Computed values

At the r2SCAN+rVV10 level, Sr$_3$As$_4$Te$_3$ in P2/c shows a unit-cell volume of 2531 Å³ and a number of atoms in the cell of 80.
At the HSE06 level, PtZn$_2$In in I$\bar{4}$m2 shows a volume of the conventional unit cell (Z = 2) of 128.9 Å³.
According to r2SCAN, molybdenum dioxide (MoO$_2$) in Pbcn has a cell volume of 129.4 Å³ and a number of atoms in the cell of 12.
At the BKS (force field) level, fluorite-type silica shows a conventional cell volume of 82.17 Å³ and a number of formula units Z of 4.
At the PBEsol level, Ca$_2$Cu$_3$ in P$\bar{3}$m1 shows a conventional cell volume (Z = 1) of 114.5 Å³ and a volume per atom of 22.91 Å³.
According to r2SCAN+rVV10, Cs$_7$Sr$_4$Ta$_6$O$_{20}$ in I4/mmm has a volume of the unit cell (74 atoms) of 1995 Å³ and a volume per atom of 26.96 Å³.
At the r2SCAN+D4 level, NBrCl$_4$ in R3m shows a unit-cell volume (hexagonal axes, 18 atoms) of 467.8 Å³.
According to r2SCAN+rVV10, tetragonal tungsten disilicide in I4/mmm has a unit cell volume (Z = 2) of 80.10 Å³ and a volume per atom of 13.35 Å³.
At the PBEsol level, Au2AgIn in Pmm2 shows a unit cell volume of 71.90 Å³ and a number of formula units Z of 1.
At the r2SCAN+rVV10 level, Sn$_3$IrBO$_3$ in R3 shows a volume of the unit cell (hexagonal axes, 24 atoms) of 401.5 Å³.
At the MACE-MPA-0 (machine-learned potential) level, MoNi$_4$Pd$_2$Zn in P$\bar{4}$m2 shows a conventional cell volume (Z = 1) of 103.1 Å³ and a volume per atom of 12.88 Å³.
At the r2SCAN+rVV10 level, rhombohedral AsCl₆InK₂ in R3 shows a unit cell volume (hexagonal axes) of 894.6 Å³ and a number of atoms in the cell of 30.
At the PBEsol level, Ba$_2$TiZrO$_6$ in P4/mmm shows a unit cell volume of 137.2 Å³ and a number of formula units Z of 1.
At the r2SCAN level, NbZrTa$_2$Si$_2$ in I4mm shows a cell volume V of 208.9 Å³ and a number of formula units Z of 2.
According to SevenNet-l3i5 (machine-learned potential), ErScO$_2$ in R$\bar{3}$m has a cell volume V (hexagonal axes, Z = 3) of 200.4 Å³.
According to r2SCAN, Sr$_2$AuAs in R3m has a unit cell volume (hexagonal axes, Z = 3) of 398.6 Å³.